Simulation summary

- K₂Cd(SeO₄)₂·2H₂O (#2): r2SCAN Se 4p orbital occupancy per atom 1.4, normalized first moment of the occupied Se 4p projected density of states about the VBM -4.94 eV, O 2p orbital occupancy per atom 5.0, normalized first moment of the occupied O 2p projected density of states about the VBM -2.25 eV